Computed values

r2SCAN+rVV10 run on amorphous HfLuSiON (20.3 at.% Hf, 15.8 at.% Lu, 4.5 at.% Si, 31.5 at.% O and 27.9 at.% N) (remark: a learned potential made the glass) finished: electronic dielectric constant = 5.25, static dielectric constant = 21.4
r2SCAN+rVV10 run on amorphous AlHfON (23.6 at.% Al, 18.5 at.% Hf, 29 at.% O and 29 at.% N) (remark: a learned potential made the glass) finished: electronic dielectric constant = 4.65, static dielectric constant = 16.1
r2SCAN+rVV10 run on amorphous In–As–Se (17 at.% In, 26 at.% As and 57 at.% Se) (remark: a learned potential made the glass) finished: electronic dielectric constant = 8.90, static dielectric constant = 19.7
r2SCAN+rVV10 run on amorphous SiLaZrON (21.2 at.% Si, 10 at.% La, 7.3 at.% Zr, 39.9 at.% O and 21.5 at.% N) (remark: a learned potential made the glass) finished: electronic dielectric constant = 3.91, static dielectric constant = 14.4
r2SCAN+rVV10 run on amorphous Hf-Ti-O (cation ratio Hf:Ti = 85:15) (remark: a learned potential made the glass) finished: electronic dielectric constant = 4.63, static dielectric constant = 21.2
r2SCAN+rVV10 run on amorphous Ge–Sb–Te–Se (21 at.% Ge, 10 at.% Sb, 9 at.% Te and 60 at.% Se) (remark: a learned potential made the glass) finished: electronic dielectric constant = 7.70, static dielectric constant = 12.2
r2SCAN+rVV10 run on amorphous Ge–Se–S (28 at.% Ge, 16 at.% Se and 56 at.% S) (remark: a learned potential made the glass) finished: electronic dielectric constant = 4.50, static dielectric constant = 5.96
r2SCAN+rVV10 run on amorphous Si60La24B16 oxide (remark: a learned potential made the glass) finished: electronic dielectric constant = 2.69, static dielectric constant = 8.25
r2SCAN+rVV10 run on amorphous silicon lanthanum oxide (La/(Si+La) = 0.25) (remark: a learned potential made the glass) finished: electronic dielectric constant = 2.69, static dielectric constant = 8.20
r2SCAN+rVV10 run on amorphous Ta60La23Al17 oxide (remark: a learned potential made the glass) finished: electronic dielectric constant = 4.02, static dielectric constant = 18.9
r2SCAN+rVV10 run on amorphous Si91Sr9 oxide (remark: a learned potential made the glass) finished: electronic dielectric constant = 2.24, static dielectric constant = 4.65